Rb2LiVCl6 (R-3m) / DFT-r2SCAN / magnetic moment 0.00 μ_B/atom